Crystal  Symmetry  Case  Functional  Remark  Computed band gap [eV]
Sb(TeO3)Cl  Pnma  -  r2SCAN+rVV10  -  3.74
Ag2MnSiSe4  I-4  on the lattice of Na2MnSiSe4  HSE  -  1.52
ScV5Ge5  C2/m  -  r²SCAN  -  0.00
Ga2IrO6  P42/mnm  -  r²SCAN  -  0.00
PbMnCl4  I41/amd  -  HSE  -  4.40
K2PmDyS4  P2/m  -  HSE  4f levels left out  3.14
Pt5S5O3  Cm  -  HSEsol  -  1.01
Au6CdAg  Cmmm  -  HSE12  -  0.00
ScAl2SiSe4  P-3m1  start: r²SCAN  GW (G0W0 from r2SCAN)  -  2.18
ordered Cd0.25Hg0.5Zn0.25S  Cm  -1.5% uniaxial strain along [100], other dimensions held  HSE  -  1.38
BaSr2V2O8  R-3m  -  HSE  -  5.33
ScAl3C3  P63/mmc  -  HSE  -  0.74
Cu2Be9SnTe12  P-42m  -  r²SCAN  -  0.00
SrMnCr2O8  P-3m1  -  HSE  -  2.66
BaSrCl4  P4/mmm  1 + 1 superlattice  TPSS  -  5.60
ordered Al0.5Ga0.5  Cmcm  on the lattice of AlSb  GGA-PBEsol  -  0.00
BaMgPt2O6  C2221  -  HSE  -  3.90
TaNb4S8  P63/mmc  -  HSE  -  0.00
V3IrN  Pm-3m  -  BEEF-vdW  -  0.00
Ni4PtSe8  C2/m  -  HSE  -  0.00
C7H12O6  P21  -  r2SCAN+rVV10  -  4.70
Na2AcInS4  Imma  -  r²SCAN  -  1.52
Ba8PbW16O51(TeO3)7  Cm  -  HSE  -  2.86
Ba3MoN4  Pbca  -  HSE  -  2.80
ordered Mg0.4Cd0.6S0.2Se0.8  R3m  -0.75% biaxial strain in the (0001) plane  r2SCAN+D3(BJ)  -  1.59
hexagonal W2N3  -  +1.2% uniaxial strain along [0001]  HSE06+D3(BJ)  -  0.00
V4O7F5  P1  -  HSE  -  2.56
C4H8N10O6  P21/c  -  HSE  -  4.15
RaTiTeO6  P-31c  -  r²SCAN  -  2.87
BeCd3SeTe3  P3m1  -  TASK  -  1.84
Gd2H4S  R-3m  -  HSE  -  2.04
LaAl3  Pm-3m  -  HSE  -  0.00